DFT results

hybrid DFT (HSE06) predicts that Si replacing P in HgPbP14 (Pnma) (4c site (0.09, 0.25, 0.39)) has a donor level (+/0) above E_v of 0.54 eV, a donor ionization energy (+/0) of 1.51 eV, an acceptor ionization energy (0/-) of 0.77 eV and an acceptor level (0/-) below E_c of 1.27 eV.